Calculated properties

compound	space group	experimental value	functional	remark	result
Na3Ce2AcS6	C2/m	-	r²SCAN+rVV10	-	energy above the convex hull 6 meV atom⁻¹; cohesive energy per atom 4.95 eV per atom; calculated density 4.20 g/cm^3; SOC-corrected formation energy -2.080 eV per atom
tetragonal NaBH4	P42/nmc, No. 137	NaBH4 (phase not stated): density 1.07 g/cm³ (298 K, cubic crystals)	r2SCAN	-	energy above the convex hull 0.0 meV atom⁻¹; cohesive energy per atom 3.15 eV per atom; calculated density 1.17 g/cm^3
La4Ca3O9	R3, No. 146	-	r2SCAN	-	energy above the convex hull 186 meV atom⁻¹; cohesive energy per atom 6.29 eV per atom; calculated density 4.88 g/cm^3
LiSr2ScSi2	Ibam	-	r2SCAN	-	energy above the convex hull 0.0 meV atom⁻¹; cohesive energy per atom 3.66 eV per atom; calculated density 3.00 g/cm^3
MoPuPaO6	P-31c, No. 163	-	r²SCAN+U	-	energy above the convex hull 144 meV atom⁻¹; calculated density 8.57 g/cm^3
Ce3LaO4Br4	Amm2, No. 38	-	r²SCAN+rVV10	-	energy above the convex hull 0.0 meV atom⁻¹; cohesive energy per atom 6.13 eV per atom; calculated density 6.27 g/cm^3
CsH2ClF8	P-1, No. 2	-	r2SCAN	-	energy above the convex hull 46 meV atom⁻¹; cohesive energy per atom 2.53 eV per atom; calculated density 2.80 g/cm^3
HfCoLa2O6	P21/c, No. 14	-	r²SCAN+U	-	energy above the convex hull 2 meV atom⁻¹; calculated density 7.65 g/cm^3; SOC-corrected formation energy -3.355 eV per atom
Hf2ON2	P1, No. 1	-	r2SCAN	-	energy above the convex hull 2 meV atom⁻¹; cohesive energy per atom 7.49 eV per atom; calculated density 10.48 g/cm^3; SOC-corrected formation energy -2.462 eV per atom
NiZnP4O12	C2/c, No. 15	-	r²SCAN+U	-	energy above the convex hull 2 meV atom⁻¹; calculated density 3.48 g/cm^3
Ti5Na8O14	P-1, No. 2	-	r2SCAN	-	energy above the convex hull 0.0 meV atom⁻¹; cohesive energy per atom 5.41 eV per atom; calculated density 3.42 g/cm^3
NdTiO3	Pnma	-	r²SCAN+U	4f levels left out	energy above the convex hull 0.0 meV atom⁻¹; calculated density 6.46 g/cm^3; net magnetic moment excluding 4f moments 1 μB per formula unit
AuPdBr4	P-1, No. 2	-	r²SCAN+rVV10	-	energy above the convex hull 50 meV atom⁻¹; cohesive energy per atom 2.59 eV per atom; calculated density 6.27 g/cm^3; SOC-corrected formation energy -0.220 eV per atom
IrPm6O12	R-3, No. 148	-	r2SCAN	4f levels left out	energy above the convex hull 0.0 meV atom⁻¹; calculated density 7.39 g/cm^3; net magnetic moment excluding 4f moments 0.00 μB per formula unit; SOC-corrected formation energy -3.111 eV per atom
FeCaO3	P-1, No. 2	-	r²SCAN+U	-	energy above the convex hull 137 meV atom⁻¹; calculated density 3.73 g/cm^3
K3SbI6	P21/c, No. 14	-	r²SCAN+rVV10	-	energy above the convex hull 21 meV atom⁻¹; cohesive energy per atom 2.58 eV per atom; calculated density 3.93 g/cm^3; SOC-corrected formation energy -1.137 eV per atom
Sn2Cs2Se5	C2/c, No. 15	-	r²SCAN+rVV10	-	energy above the convex hull 0.0 meV atom⁻¹; cohesive energy per atom 3.34 eV per atom; calculated density 4.99 g/cm^3; SOC-corrected formation energy -0.893 eV per atom
La6Ge2N	P21/c, No. 14	-	r2SCAN	-	energy above the convex hull 27 meV atom⁻¹; cohesive energy per atom 4.85 eV per atom; calculated density 6.15 g/cm^3
C17H10ClF4N3	P-1, No. 2	-	r²SCAN+rVV10	-	energy above the convex hull 376 meV atom⁻¹; cohesive energy per atom 5.15 eV per atom; calculated density 1.69 g/cm^3
URb5Te5	C2/m, No. 12	-	r²SCAN+rVV10	-	energy above the convex hull 101 meV atom⁻¹; cohesive energy per atom 3.14 eV per atom; calculated density 4.27 g/cm^3; SOC-corrected formation energy -1.090 eV per atom
PbPuO4	Pbcm	-	r2SCAN	-	energy above the convex hull 20 meV atom⁻¹; cohesive energy per atom 5.16 eV per atom; calculated density 9.61 g/cm^3; SOC-corrected formation energy -2.267 eV per atom
InRbP2O7	P21/c, No. 14	-	r2SCAN	-	energy above the convex hull 0.0 meV atom⁻¹; cohesive energy per atom 5.10 eV per atom; calculated density 3.82 g/cm^3
LaRbSiTe4	P21/m, No. 11	-	r²SCAN+rVV10	-	energy above the convex hull 0.0 meV atom⁻¹; cohesive energy per atom 3.90 eV per atom; calculated density 4.95 g/cm^3; SOC-corrected formation energy -1.056 eV per atom
OsTl2Br4Cl2	C2/m, No. 12	-	r²SCAN+rVV10	-	energy above the convex hull 0.0 meV atom⁻¹; cohesive energy per atom 3.17 eV per atom; calculated density 6.54 g/cm^3; SOC-corrected formation energy -0.708 eV per atom
MnSrLi2Br6	R3, No. 146	-	r²SCAN+U+rVV10	-	energy above the convex hull 50 meV atom⁻¹; calculated density 3.93 g/cm^3
ZnAgCa4	P4/mmm, No. 123	-	r2SCAN	-	energy above the convex hull 20 meV atom⁻¹; cohesive energy per atom 2.30 eV per atom; calculated density 3.03 g/cm^3
Al4As2O9	Pbam, No. 55	-	r2SCAN	-	energy above the convex hull 0.0 meV atom⁻¹; cohesive energy per atom 5.68 eV per atom; calculated density 3.95 g/cm^3
Gd(SO4)F	Pnma	-	r2SCAN	-	energy above the convex hull 0.0 meV atom⁻¹; cohesive energy per atom 5.45 eV per atom; calculated density 4.72 g/cm^3
CuO	P42/mmc, No. 131	CuO (C2/c): cohesive energy 744.8 kJ/mol (standard enthalpy of atomisation at 298 K); CuO (tenorite, C2/c): density 6.5 g/cm³ (mineral specific gravity)	r2SCAN	-	energy above the convex hull 9 meV atom⁻¹; cohesive energy per atom 4.13 eV per atom; calculated density 6.14 g/cm^3
BN2S2OF7	P21/m, No. 11	-	r²SCAN+rVV10	-	energy above the convex hull 255 meV atom⁻¹; cohesive energy per atom 3.94 eV per atom; calculated density 2.52 g/cm^3
CaAg2AlF8	P2/m	-	r2SCAN	-	energy above the convex hull 66 meV atom⁻¹; cohesive energy per atom 4.36 eV per atom; calculated density 4.29 g/cm^3
C14H34B18CoOS4	P1, No. 1	-	r²SCAN+rVV10	-	energy above the convex hull 202 meV atom⁻¹; cohesive energy per atom 4.57 eV per atom; calculated density 1.48 g/cm^3